Simulation summary

formula, symmetry, system, functional, remark, (2+/+) CTL above the VBM [eV], (2+/+) CTL below the CBM [eV], (+/0) CTL above the VBM [eV], (+/0) CTL below the CBM [eV], (0/-) CTL above the VBM [eV], (0/-) CTL below the CBM [eV]
strontium metasilicate (SrSiO3), #2, "Si vacancy (V(Si)), site 2i at 0.38 0.66 0.71", r2SCAN with HSE06 band edges, further charges may be stable, 0.71, 5.48, 1.63, 4.56, 1.72, 4.47